Simulation summary

ordered W1.5Mo1.5Al (R32), germanium dopant on an aluminum site (Ge_{Al}), 1 in 8 by r2SCAN+rVV10 → density of states within about 0.4 eV of the Fermi level 0.407 states/eV per atom
blödite-type Na2Ni(SO4)2·4H2O(011) surface, top layer half a layer of O, then half a layer of O, half a layer of O and Na by r2SCAN+U → surface energy 0.38 J/m2
GaNdSrO4 (I4mm) by BEEF-vdW (remark: 4f moments left out) → net magnetic moment 0.00 μB/atom
MgAg2Au9 (P4/mmm) by r2SCAN meta-GGA → states at the Fermi level 0.27 per eV per atom
Sb2AsS2 (C2/m), hydrogen interstitial (H_{i}), in the growth that favours it most by r2SCAN+rVV10 with HSE06 band edges → formation energy with Fermi level at valence band top (charge +1) 0.90 eV, formation energy with Fermi level at valence band top (charge 0) 1.54 eV, formation energy with Fermi level at valence band top (charge -1) 2.56 eV
Mg2Cd3TeS4 (I-4m2) by r2SCAN+rVV10 → energy above hull 51 meV/atom, cohesive energy 3.29 eV/atom, density 4.16 g/cm³, formation energy with spin-orbit coupling -1.044 eV/atom
Ag3MgSr2 (Cm) by r2SCAN meta-GGA → elastic constant (C11) 59.5 GPa, elastic constant (C12) 29.6 GPa, elastic constant (C13) 25.4 GPa, elastic constant (C22) 64.2 GPa, elastic constant (C23) 35.7 GPa, elastic constant (C33) 52.5 GPa
MgFe10V6O24 (C2/m) by r2SCAN meta-GGA → net magnetic moment 0.00 μB/atom
ordered Mg0.5Zn0.5Au (Fm-3m) by r2SCAN meta-GGA → permittivity at 633 nm (ε1) -15, permittivity at 633 nm (ε2) 22
MgAl2S4 (magnesium thioaluminate) (R-3m), antisite magnesium on the aluminum sublattice (Mg_{Al}) by r2SCAN+rVV10 with HSE06 band edges (remark: further charges may be stable) → emission width at 300 K (electron capture at charge 0) 0.43 eV
C15 V2Ta(311) surface (Fd-3m) by r2SCAN+rVV10 → surface energy 3.15 J/m2
Rh6LaGe4 (P-6m2) by r2SCAN meta-GGA → highest phonon energy 32 meV
MgSrBa4 (P4/mmm) by r2SCAN meta-GGA → magnetisation 0.011 T, spin polarisation at Fermi level -24 %
DyTmO4H2 (Pm) by r2SCAN meta-GGA (remark: 4f levels left out) → energy above hull 1 meV/atom, density 7.73 g/cm³
C2H8NNaO6P2 (P-1), mobile electrons by r2SCAN + SOC → Seebeck coefficient at 600 K (doping 1e+18 per cm³) -555 μV/K, Seebeck coefficient at 600 K (doping 1e+19 per cm³) -358 μV/K, Seebeck coefficient at 600 K (doping 1e+20 per cm³) -173 μV/K, Seebeck coefficient at 600 K (doping 1e+21 per cm³) -40 μV/K
Cu5PdY6 (Cmmm) by r2SCAN meta-GGA → interband ε2 (3 eV) 6.3, interband ε2 (5 eV) 8.9
Al6Ru(110) surface (Cmcm), top layer Al, then 2 Al by r2SCAN meta-GGA → outer atoms move out from slab middle (Al) -0.04 Å
PtZnTeO6 (P-31c), at 300 K by r2SCAN meta-GGA → median speed (heat carriers along the worst direction) 1.7 km/s, median lifetime (heat carriers along the worst direction) 13 ps
Sc4PSe3 (Pm-3m), -2% biaxial strain in the (111) plane by r2SCAN meta-GGA → volume 19.5 Å³/atom
PdIn4Ga (I41/amd) by r2SCAN meta-GGA → quadrupole coupling size (Ga) 1.93 MHz, highest NQR line (Ga) 0.964 MHz
In3Cu2Sr3 (C2/m) by r2SCAN meta-GGA → reflectance (450 nm) 55 %, reflectance (550 nm) 61 %, reflectance (633 nm) 60 %, reflectance (650 nm) 61 %
CuAu-ordered GaAlAs2 (P-4m2), holes by HSE06 + SOC → highest power factor over relaxation time (300 K) 8.6 ×10¹⁰ W/(m K² s), highest power factor over relaxation time (600 K) 32 ×10¹⁰ W/(m K² s), highest power factor over relaxation time (900 K) 64 ×10¹⁰ W/(m K² s)
ScV2O6 (Cm) by r2SCAN+U → net magnetic moment 0.00 μB/atom
Sr3MgPdO6 (R-3c) by r2SCAN meta-GGA → hole mass (in the ab plane) 3.6 m_e, hole mass (along c) 2.4 m_e